Calculated properties

Task: estimate the DFT (PBEsol) result for CsCl-type ScZn.
Answer: crystallographic density Dx 5.09 g/cm³, energy above the lowest-energy combination of other phases -54 meV/atom and DOS at the Fermi level 0.99 per eV per atom